When Co [Fm-3m] is calculated with PBE, the volume of the conventional unit cell is 43.71 Å³, the number of atoms in the cell is 4 and the volume per atom is 10.93 Å³.
We ran r2SCAN on La4YSi2B8 [P4/mbm, tetragonal] and found that its volume of the conventional unit cell is 487.2 Å³, its number of atoms in the cell is 30 and its volume per atom is 16.24 Å³.